DFT results

## SnPbGa2P2As2 in Cm
PBEsol results
volume of the unit cell: 685.3 Å³
number of atoms in the cell: 32
volume per atom: 21.42 Å³

## Re3B in Cmcm
LDA results
cell volume V (Z = 4): 192.5 Å³

## PdSn in Pnma
r2SCAN results
volume of the conventional unit cell: 155.8 Å³
number of formula units Z: 4

## Au2In2Ga in P21/m
r2SCAN results
unit cell volume: 228.6 Å³
number of atoms in the cell: 10

## PbCl2-type thorium disulfide in Pnma
PBEsol results
unit cell volume: 259.9 Å³
number of formula units Z: 4

## LiCd2InSe4 in Cm
r2SCAN results
unit cell volume (Z = 2): 442.1 Å³

## BaPt2Cu2Au in Cccm
PBEsol results
cell volume V (24 atoms): 440.5 Å³
volume per atom: 18.35 Å³

## Zr3TaSe6 in P6322
PBE results
volume of the unit cell (20 atoms): 456.0 Å³

## orthorhombic weberite Na2CoFeF7
PBE+U results
volume of the conventional unit cell: 585.6 Å³
number of formula units Z: 4

## LiSi2N3 in Pbcn
r2SCAN results
cell volume (Z = 4): 234.2 Å³

## GaAlO3 in Cm
PET-OMat-S+D3(BJ) (machine-learned potential) results
unit cell volume: 202.3 Å³
number of atoms in the cell: 20

## YBi2 in Cmce
PBE results
volume of the conventional unit cell (Z = 8): 739.2 Å³

## rubidium hexafluorobismuthate (RbBiF6) in P42/m
r2SCAN results
cell volume (Z = 2): 301.4 Å³

## rock-salt scandium nitride in Fm-3m
RPBE results
conventional cell volume: 94.33 Å³
number of atoms in the cell: 8

## MgLa2GaN in P4/mmm
r2SCAN results
volume of the conventional unit cell (Z = 1): 113.9 Å³
volume per atom: 22.77 Å³

## Y2InB2 in P-6m2
r2SCAN results
volume of the unit cell: 90.20 Å³
number of formula units Z: 1